| formula | symmetry | functional | result |
|---|---|---|---|
| orthorhombic ordered W₀.₅Mo₀.₅O₃ | Pmm2 | GGA-PBEsol | unit cell volume (8 atoms) 111.5 Å³ |
| L12 VPd₃ | - | r²SCAN | unit cell volume (4 atoms) 58.24 Å³; volume per atom 14.56 Å³ |